Simulation summary

ordered AlGaTe₀.₅S₀.₅Se₂ (space group Pm) | LDA | volume of the unit cell (10 atoms) 227.7 Å³ | volume per atom 22.77 Å³
Ag5Fe2F12 (space group C2/m) | r2SCAN+U | conventional cell volume (Z = 2) 549.5 Å³ | volume per atom 14.46 Å³
ordered Zr$_{0.5}$Ti$_{2.5}$C$_2$ (space group P3m1) | PBEsol | unit cell volume 125.6 Å³ | number of atoms in the cell 10
Zn2Hg2Se2STe (space group Pm) | PBEsol | cell volume V 206.9 Å³ | number of atoms in the cell 8